Computed values

compound, space group, case, theory, work function φ [eV]
V3Cr2GaSn2, I4/m, (211) surface, r2SCAN meta-GGA, 3.81
TlAs, C2/m, (201) surface, r2SCAN meta-GGA, 3.75
SrGa5, P6/mmm, "(11-20) surface, 9.1 Å film", r²SCAN+SOC, 3.44
tetragonal Zn₂NiFe, No. 123, "(110) surface, slab thickness = 7.4 Å", r²SCAN+rVV10, 4.55